DFT results

Ca2 Pt1 Si2 (space group C2/m, #12) by r2SCAN => elastic constant C$_{11}$ 116 GPa, elastic constant C$_{12}$ 45.7 GPa, elastic constant C$_{13}$ 41.6 GPa, elastic constant C$_{22}$ 156 GPa, elastic constant C$_{23}$ 47.5 GPa, elastic constant C$_{33}$ 141 GPa
Ca2MgWO6 (space group C2/m) by r2SCAN => elastic constant C$_{44}$ 78.3 GPa, elastic constant C$_{55}$ 86.3 GPa, elastic constant C$_{66}$ 70.9 GPa, elastic constant C$_{15}$ -12.9 GPa, elastic constant C$_{25}$ -7.9 GPa, elastic constant C$_{35}$ -22.7 GPa
ErNi4B (space group P6/mmm) by r2SCAN => elastic constant C$_{11}$ 292 GPa, elastic constant C$_{12}$ 109 GPa, elastic constant C$_{13}$ 123 GPa, elastic constant C$_{33}$ 331 GPa, elastic constant C$_{44}$ 77.2 GPa
As2 P1 Pt4 Sr2 (space group I$\bar{4}$m2, #119) by r2SCAN => elastic constant C$_{11}$ 177 GPa, elastic constant C$_{12}$ 73.6 GPa, elastic constant C$_{13}$ 87.2 GPa, elastic constant C$_{33}$ 209 GPa, elastic constant C$_{44}$ 38.7 GPa, elastic constant C$_{66}$ 3.8 GPa
Na1 S2 (space group I$\bar{4}$2d, #122) by r2SCAN => elastic constant C$_{11}$ 37.4 GPa, elastic constant C$_{12}$ 17.0 GPa, elastic constant C$_{13}$ 15.7 GPa, elastic constant C$_{33}$ 33.5 GPa, elastic constant C$_{44}$ 9.1 GPa, elastic constant C$_{66}$ 10.2 GPa
Ni5 Sb1 Se2 (space group I4/mmm, #139) by r2SCAN+rVV10 => elastic constant C$_{11}$ 150 GPa, elastic constant C$_{12}$ 32.9 GPa, elastic constant C$_{13}$ 31.1 GPa, elastic constant C$_{33}$ 66.1 GPa, elastic constant C$_{44}$ 26.6 GPa, elastic constant C$_{66}$ 32.0 GPa
Au1 Bi3 O6 (space group P2/m, #10) by r2SCAN => elastic constant C$_{44}$ 20.2 GPa, elastic constant C$_{55}$ 28.4 GPa, elastic constant C$_{66}$ 27.4 GPa, elastic constant C$_{15}$ -3.4 GPa, elastic constant C$_{25}$ -2.2 GPa, elastic constant C$_{35}$ -33.8 GPa
As2 S1 Te2 (space group P$\bar{1}$, #2) by r2SCAN+rVV10 => elastic constant C$_{11}$ 35.1 GPa, elastic constant C$_{12}$ 12.0 GPa, elastic constant C$_{13}$ 9.2 GPa, elastic constant C$_{22}$ 48.7 GPa, elastic constant C$_{23}$ 10.1 GPa, elastic constant C$_{33}$ 30.1 GPa
RuO2 (space group P21/c) by r2SCAN => elastic constant C$_{46}$ -14.1 GPa
Mo2 Ru1 V3 (space group Cmmm, #65) by r2SCAN => elastic constant C$_{44}$ 77.1 GPa, elastic constant C$_{55}$ 79.0 GPa, elastic constant C$_{66}$ 147 GPa
Cu1 F6 Ru1 (space group P$\bar{1}$, #2) by r2SCAN => elastic constant C$_{24}$ 5.9 GPa, elastic constant C$_{25}$ 0.4 GPa, elastic constant C$_{26}$ 3.2 GPa, elastic constant C$_{34}$ -16.0 GPa, elastic constant C$_{35}$ -7.3 GPa, elastic constant C$_{36}$ 5.0 GPa
Mg1 Pd4 Pt2 (space group C2/m, #12) by r2SCAN => elastic constant C$_{46}$ 3.3 GPa
As3 Ni4 Sn1 (space group Imm2, #44) by r2SCAN => elastic constant C$_{11}$ 214 GPa, elastic constant C$_{12}$ 104 GPa, elastic constant C$_{13}$ 112 GPa, elastic constant C$_{22}$ 209 GPa, elastic constant C$_{23}$ 111 GPa, elastic constant C$_{33}$ 205 GPa
Bi2 Cl1 O4 Pr1 (space group P4/mmm, #123) by r2SCAN => elastic constant C$_{11}$ 167 GPa, elastic constant C$_{12}$ 81.7 GPa, elastic constant C$_{13}$ 30.3 GPa, elastic constant C$_{33}$ 86.2 GPa, elastic constant C$_{44}$ 15.3 GPa, elastic constant C$_{66}$ 77.3 GPa
Ag1 Bi1 O2 (space group P6$_{3}$/mmc, #194) by r2SCAN => elastic constant C$_{11}$ 127 GPa, elastic constant C$_{12}$ 62.7 GPa, elastic constant C$_{13}$ 86.7 GPa, elastic constant C$_{33}$ 203 GPa, elastic constant C$_{44}$ 6.8 GPa
Sr2V2O7 (space group C2/m) by r2SCAN => elastic constant C$_{44}$ 35.4 GPa, elastic constant C$_{55}$ 41.7 GPa, elastic constant C$_{66}$ 22.2 GPa, elastic constant C$_{15}$ -14.7 GPa, elastic constant C$_{25}$ 23.4 GPa, elastic constant C$_{35}$ 5.8 GPa
Br2 I4 Rb2 Tc1 (space group C2/m, #12) by r2SCAN+rVV10 => elastic constant C$_{11}$ 19.7 GPa, elastic constant C$_{12}$ 11.2 GPa, elastic constant C$_{13}$ 12.2 GPa, elastic constant C$_{22}$ 24.5 GPa, elastic constant C$_{23}$ 12.4 GPa, elastic constant C$_{33}$ 22.8 GPa
Al1 Cr1 O8 Pt2 (space group Immm, #71) by r2SCAN => elastic constant C$_{44}$ 32.3 GPa, elastic constant C$_{55}$ 166 GPa, elastic constant C$_{66}$ 87.9 GPa
C$_{14}$H$_{9}$Cu$_{2}$N$_{5}$S$_{2}$ (space group P2$_{1}$, #4) by r2SCAN+rVV10 => elastic constant C$_{46}$ 1.7 GPa
Mo1 Ta8 (space group I4/mmm, #139) by r2SCAN => elastic constant C$_{11}$ 305 GPa, elastic constant C$_{12}$ 161 GPa, elastic constant C$_{13}$ 161 GPa, elastic constant C$_{33}$ 314 GPa, elastic constant C$_{44}$ 68.0 GPa, elastic constant C$_{66}$ 71.8 GPa
Mn1 Ni6 Zn1 (space group P4/mmm, #123) by r2SCAN => elastic constant C$_{11}$ 340 GPa, elastic constant C$_{12}$ 72.4 GPa, elastic constant C$_{13}$ 161 GPa, elastic constant C$_{33}$ 256 GPa, elastic constant C$_{44}$ 136 GPa, elastic constant C$_{66}$ 51.3 GPa
C$_{6}$H$_{6}$N$_{4}$S$_{2}$ (space group P2$_{1}$/c, #14) by r2SCAN+rVV10 => elastic constant C$_{44}$ 22.4 GPa, elastic constant C$_{55}$ 12.0 GPa, elastic constant C$_{66}$ 11.6 GPa, elastic constant C$_{15}$ -4.2 GPa, elastic constant C$_{25}$ 2.4 GPa, elastic constant C$_{35}$ -6.7 GPa
MgPd3Ag (space group C2/c) by r2SCAN => elastic constant C$_{44}$ 42.7 GPa, elastic constant C$_{55}$ 32.4 GPa, elastic constant C$_{66}$ 55.3 GPa, elastic constant C$_{15}$ 19.5 GPa, elastic constant C$_{25}$ -21.1 GPa, elastic constant C$_{35}$ -3.5 GPa
Y2IrGe (space group P21/m) by r2SCAN => elastic constant C$_{46}$ 2.1 GPa